2H-WS2 in P6_3/mmc, point defect N_i
functional: DD-RSH-CAM
E_ZPL (hole capture, initial charge -1): 0.82 eV
relaxation energy for hole capture in charge state -1: 0.09 eV
mean energy of the phonons coupled to hole capture by a centre of charge -1: 41 meV
lower bound to the Huang-Rhys S factor for hole capture at a centre in charge state -1: 2.2
classical hole capture barrier (q = -1): 1.49 eV
luminescence band maximum for radiative capture of a hole by the defect with charge -1: 0.73 eV

rhombohedral Ba2MgC6O6N6 in R-3, point defect Co_Mg
functional: r2SCAN with HSE06 band edges
ZPL (e⁻ capture at q = +1): 4.45 eV
reorganization energy for electron capture by the q = +1 defect: 0.76 eV
avg. phonon energy (e⁻ capture at q = +1): 103 meV
lower bound on the electron–phonon coupling strength (Huang–Rhys S) for electron capture at defect charge +1: 7.4
classical nonradiative multiphonon (NMP) barrier for electron capture in charge state +1: 4.48 eV
vertical emission energy for radiative electron capture by the +1 state: 3.69 eV

orthorhombic HgPbP14 in Pnma, point defect Ge_P, Wyckoff position 4c at (0.09, 0.25, 0.39)
functional: r2SCAN with HSE06 band edges
remark: further charges may be stable
ZPL (e⁻ capture at q = 0): 1.31 eV
reorganization energy for electron capture by the q = 0 defect: 0.23 eV
avg. phonon energy (e⁻ capture at q = 0): 20 meV
lower bound on the electron–phonon coupling strength (Huang–Rhys S) for electron capture at defect charge 0: 11.6
classical nonradiative multiphonon (NMP) barrier for electron capture in charge state 0: 1.25 eV
vertical emission energy for radiative electron capture by the 0 state: 1.08 eV

rhombohedral CaAl2O(BO3)2 in R-3c, point defect Al_Ca
functional: r2SCAN with HSE06 band edges
E_ZPL (hole capture, initial charge 0): 5.15 eV
relaxation energy for hole capture in charge state 0: 2.18 eV
mean energy of the phonons coupled to hole capture by a centre of charge 0: 61 meV
classical hole capture barrier (q = 0): 1.01 eV
luminescence band maximum for radiative capture of a hole by the defect with charge 0: 2.97 eV
full width at half maximum of the emission band at room temperature for hole capture at charge 0: 0.94 eV

monoclinic Hf3O3N2 in Cm, point defect Hf_i
functional: r2SCAN with HSE06 band edges
E_ZPL (hole capture, initial charge +3): 2.68 eV
relaxation energy for hole capture in charge state +3: 0.69 eV
mean energy of the phonons coupled to hole capture by a centre of charge +3: 64 meV
lower bound to the Huang-Rhys S factor for hole capture at a centre in charge state +3: 10.8
classical hole capture barrier (q = +3): 1.44 eV
luminescence band maximum for radiative capture of a hole by the defect with charge +3: 1.99 eV

zinc blende SiC, point defect Cl_C
functional: DD-RSH-CAM
remark: further charges may be stable
E_ZPL (hole capture, initial charge +2): 1.52 eV
relaxation energy for hole capture in charge state +2: 0.12 eV
luminescence band maximum for radiative capture of a hole by the defect with charge +2: 1.40 eV
full width at half maximum of the emission band at room temperature for hole capture at charge +2: 0.19 eV

Ca2HfZrO6 in P21/c, Zr vacancy
functional: r2SCAN with HSE06 band edges
ZPL (e⁻ capture at q = 0): 3.74 eV
reorganization energy for electron capture by the q = 0 defect: 3.33 eV

cubic ordered Cd0.75Zn0.25Te in P-43m, point defect Te_Cd
functional: HSE06 hybrid DFT
ZPL (e⁻ capture at q = +1): 1.25 eV
reorganization energy for electron capture by the q = +1 defect: 0.48 eV
avg. phonon energy (e⁻ capture at q = +1): 14 meV
classical nonradiative multiphonon (NMP) barrier for electron capture in charge state +1: 0.30 eV
vertical emission energy for radiative electron capture by the +1 state: 0.76 eV
PL band width W(300 K) for electron capture by the +1 state: 0.38 eV

triclinic Nb2Se9 in P-1, point defect N_Se, Wyck. 2i, x/a = 0.08, y/b = 0.84, z/c = 0.17
functional: r2SCAN+rVV10 with HSE06 band edges
E_ZPL (hole capture, initial charge -1): 1.04 eV
relaxation energy for hole capture in charge state -1: 0.33 eV
mean energy of the phonons coupled to hole capture by a centre of charge -1: 39 meV
lower bound to the Huang-Rhys S factor for hole capture at a centre in charge state -1: 8.5
classical hole capture barrier (q = -1): 0.38 eV
luminescence band maximum for radiative capture of a hole by the defect with charge -1: 0.71 eV

orthorhombic LaYO3, point defect v_O, crystallographic site 8d, x/a = 0.19, y/b = 0.57, z/c = 0.69
functional: HSE06 hybrid DFT
remark: further charges may be stable
E_ZPL (hole capture, initial charge +1): 3.31 eV
relaxation energy for hole capture in charge state +1: 0.96 eV
mean energy of the phonons coupled to hole capture by a centre of charge +1: 47 meV
lower bound to the Huang-Rhys S factor for hole capture at a centre in charge state +1: 20.4
classical hole capture barrier (q = +1): 1.44 eV
luminescence band maximum for radiative capture of a hole by the defect with charge +1: 2.35 eV

orthorhombic HfS3 in Cmcm, point defect F_S, Wyckoff position 4c at (0, 0.72, 0.25)
functional: r2SCAN+rVV10 with HSE06 band edges
E_ZPL (hole capture, initial charge -1): 0.96 eV
relaxation energy for hole capture in charge state -1: 0.56 eV
mean energy of the phonons coupled to hole capture by a centre of charge -1: 18 meV
lower bound to the Huang-Rhys S factor for hole capture at a centre in charge state -1: 30.4
classical hole capture barrier (q = -1): 0.07 eV

monoclinic Ba2TiO4 in P2_1/c, point defect K_Ba, site multiplicity 4, Wyckoff letter e, coordinates 0.31 0.16 0.07
functional: r2SCAN with HSE06 band edges
ZPL (e⁻ capture at q = 0): 4.64 eV
reorganization energy for electron capture by the q = 0 defect: 1.28 eV
avg. phonon energy (e⁻ capture at q = 0): 58 meV
lower bound on the electron–phonon coupling strength (Huang–Rhys S) for electron capture at defect charge 0: 22.0
classical nonradiative multiphonon (NMP) barrier for electron capture in charge state 0: 2.21 eV
vertical emission energy for radiative electron capture by the 0 state: 3.36 eV

rhombohedral ordered Mg0.5Zn0.5Se in R3m, point defect Se_i
functional: r2SCAN+rVV10 with HSE06 band edges
ZPL (e⁻ capture at q = +1): 2.24 eV
reorganization energy for electron capture by the q = +1 defect: 0.34 eV
avg. phonon energy (e⁻ capture at q = +1): 22 meV
lower bound on the electron–phonon coupling strength (Huang–Rhys S) for electron capture at defect charge +1: 15.3
classical nonradiative multiphonon (NMP) barrier for electron capture in charge state +1: 2.62 eV
vertical emission energy for radiative electron capture by the +1 state: 1.90 eV

perovskite CaSnO3, point defect N_O, crystallographic site 8d, x/a = 0.2, y/b = 0.55, z/c = 0.7
functional: r2SCAN with HSE06 band edges
E_ZPL (hole capture, initial charge -1): 2.62 eV
relaxation energy for hole capture in charge state -1: 1.01 eV
mean energy of the phonons coupled to hole capture by a centre of charge -1: 51 meV
lower bound to the Huang-Rhys S factor for hole capture at a centre in charge state -1: 19.7
classical hole capture barrier (q = -1): 0.64 eV
luminescence band maximum for radiative capture of a hole by the defect with charge -1: 1.61 eV

rhombohedral Cu4SnP10 in R3m, point defect v_P, on the 9b lattice site at 0.17, 0.83, 0.33
functional: r2SCAN with HSE06 band edges
E_ZPL (hole capture, initial charge 0): 0.86 eV
relaxation energy for hole capture in charge state 0: 0.24 eV
mean energy of the phonons coupled to hole capture by a centre of charge 0: 16 meV
lower bound to the Huang-Rhys S factor for hole capture at a centre in charge state 0: 14.9
classical hole capture barrier (q = 0): 0.41 eV
luminescence band maximum for radiative capture of a hole by the defect with charge 0: 0.62 eV

coesite (SiO2), point defect Fe_Si, site (0.22, 0.41, 0.46), multiplicity 8, Wyckoff letter f
functional: r2SCAN with HSE06 band edges
ZPL (e⁻ capture at q = 0): 5.11 eV
reorganization energy for electron capture by the q = 0 defect: 1.12 eV
avg. phonon energy (e⁻ capture at q = 0): 108 meV
lower bound on the electron–phonon coupling strength (Huang–Rhys S) for electron capture at defect charge 0: 10.3
classical nonradiative multiphonon (NMP) barrier for electron capture in charge state 0: 3.58 eV
vertical emission energy for radiative electron capture by the 0 state: 4.00 eV